First-principles data

When the (001) surface of Ti3CN2 (space group Immm) (ending in half a plane of TiC over TiN) is calculated with r2SCAN meta-GGA, the outer atoms move out from slab middle (Ti) is -0.26 Å and the outer atoms move out from slab middle (C) is -0.08 Å.
When Y3Ni5Si (space group Imma) is calculated with r2SCAN meta-GGA, the mean Bader basin volume (Y) is 14.9 Å³, the mean Bader basin volume (Ni) is 17.6 Å³ and the mean Bader basin volume (Si) is 13.8 Å³.